First-principles data

Crystal	Space group	Functional	Result
Sr3ZnAl3Ge2	P-62m	r²SCAN	energy above the ground-state hull 109 meV atom⁻¹; cohesion energy 3.23 eV atom⁻¹; electronic DOS g(EF) 0.33 per eV per atom; bare electronic specific heat coefficient γ 7.02 mJ/(mol K²); ρ_calc 4.32 g/cm3
Ca6IrZn	Amm2	r²SCAN	energy above the ground-state hull 22 meV atom⁻¹; cohesion energy 2.86 eV atom⁻¹; electronic DOS g(EF) 0.67 per eV per atom; bare electronic specific heat coefficient γ 12.56 mJ/(mol K²); ρ_calc 3.26 g/cm3; formation energy with SOC -0.206 eV atom⁻¹
La6Pt3Ag	P2_1/m	r²SCAN	energy above the ground-state hull 57 meV atom⁻¹; cohesion energy 5.16 eV atom⁻¹; electronic DOS g(EF) 1.00 per eV per atom; bare electronic specific heat coefficient γ 23.5 mJ/(mol K²); ρ_calc 8.01 g/cm3; formation energy with SOC -0.794 eV atom⁻¹
Nb3C2	P-3m1	r²SCAN	energy above the ground-state hull 37 meV atom⁻¹; cohesion energy 7.52 eV atom⁻¹; electronic DOS g(EF) 0.35 per eV per atom; bare electronic specific heat coefficient γ 4.15 mJ/(mol K²); ρ_calc 7.74 g/cm3